Calculated properties

AgGeSiP3 in Cm, silver vacancy (VAg), at the chemical potential limit most favorable to the defect by r²SCAN with HSE06 band edges → energy of defect formation with the Fermi level at the gap centre 0.34 eV
Ag2In2TeSe3 in C2, nitrogen on the selenium site (NSe), 2b lattice site, (x, y, z) = (0, 0.76, 0.5), growth limit where this defect forms most easily by r²SCAN+rVV10 with HSE06 band edges → energy of defect formation with the Fermi level at the gap centre 3.24 eV
CaYRhPt in F-43m by DFT (r2SCAN) → color coordinate L* 79, CIE a* 0.00, color parameter b* 8, CIELAB chroma 8
TaHfMo4 in P-3m1, on the lattice of TaNbMo4 by DFT (r2SCAN) → room-temperature resistivity 9 μΩ cm
SrGe2B2O8 in Pnma, temp. 600 K by DFT (r2SCAN) → lattice thermal conductivity along the a axis 2.0 W/(m·K), lattice thermal conductivity κl in the b direction 2.2 W/(m·K), c-axis phonon thermal conductivity kph 1.7 W/(m·K)
LaPO4 in Pnma by hybrid DFT (HSE06) → calculated Eg 6.7 eV [lab value: LaPO4 (P21/c): band gap = 8.7 eV]
ZnInAlTe4 in P2/m by r²SCAN+rVV10 → net spin moment 0.0 μ_B/atom
Mg5Ga3(001) surface in I4/mcm by DFT (r2SCAN) → workfunction 3.8 eV
VRhAu in Cmcm by DFT (r2SCAN) → interband ε2 at 3 eV 24, interband ε2 at 5 eV 9.0
NbV2B in Cmcm by DFT (r2SCAN) (remark: metallic, and in good metals electrons carry most of the heat) → bulk modulus divided by modulus of rigidity 1.85, speed of longitudinal sound waves 7.55 km s⁻¹, vt 4.23 km s⁻¹, Debye sound velocity vD 4.71 km s⁻¹, Debye temperature 604 K, κL,min 1.7 W/(m·K)
BaRhAuP in P4/nmm by DFT (r2SCAN) → real part of the dielectric function at 633 nm -1.1, imaginary part of the dielectric constant at a wavelength of 633 nm 8.9
BaSn(AsO4)2(11-2) surface in C2/m, O termination above O and O by DFT (r2SCAN) → filled surface-state level above Ev 0.56 eV, scalar surface stress ½ Tr f (positive if tensile) 1.1 N/m
Li3ScAs2 in P-3m1 by DFT (r2SCAN) → wavenumber of the lowest-lying optical phonon at the Brillouin zone centre (negative if imaginary) 135.1 1/cm
Ba2WMoO8 in I-4, Cl substituting for O (next to 1 W), 1 in 16 by rVV10 → calculated largest eigenvalue gap in the neighborhood of the Fermi level 3.396 eV, calculated E_LUMO − E_HOMO 0.336 eV
MgPt5P in P4/mmm by DFT (r2SCAN) → EFG tensor eigenvalue Vzz for Mg 0.11 ×10²¹ V/m², quadrupole asymmetry parameter for magnesium 0.00, Mg quadrupolar coupling constant CQ (absolute value) 0.514 MHz, highest-frequency Mg NQR line 0.154 MHz, EFG tensor eigenvalue Vzz for P 1.59 ×10²¹ V/m², quadrupole asymmetry parameter for phosphorus 0.00
LaAu2Cu2 in I4/mmm by DFT-PBEsol → enthalpy of formation -0.3 eV/atom
TbTiVN4 in Pna21 by r²SCAN+rVV10 (remark: 4f moments left out) → net spin moment 0.0 μ_B/atom
Sc2N in P63mc, +1.2% (11-20) biaxial strain by hybrid DFT (HSE06) (remark: without LO-TO splitting) → top zone-centre optical mode 461 1/cm
Li2SrAsH in Cmcm by DFT (r2SCAN) → Li–H nearest-neighbor distance 1.90 Å, Li–As nearest-neighbor distance 2.58 Å, Sr–H nearest-neighbor distance 2.89 Å
UO2(C2O4)·3H2O in P21/c by r²SCAN+rVV10 → conduction-band effective mass at 27° from [101] 38 m₀
CoPt5As in P4/mmm by DFT (r2SCAN) → enthalpy of formation -0.2 eV/atom
Be2SnGeAs4 in I-4 by DFT (r2SCAN) (remark: signs depend on the cell's orientation) → NLO coefficient d14 52.6 pm/V, NLO coefficient d31 -9.15 pm/V
Ni3SnS4 in C2 by DFT (r2SCAN) → net spin moment 0.0 μ_B/atom
SbS2 in C2/m, temp. 300 K by r²SCAN+rVV10 → phononic part of the thermal conductivity 1.7 W/(m·K), lattice thermal conductivity κl in the absence of isotopic disorder 1.7 W/(m·K), lattice thermal conductivity at a grain size of 100 nm 1.5 W/(m·K), lattice thermal diffusivity (D_lat) 1.1 mm²/s, constant-volume volumetric heat capacity ρc_v 1.59 MJ/(m³ K), heat-capacity-weighted anharmonic linewidth-to-frequency ratio in percent 6.8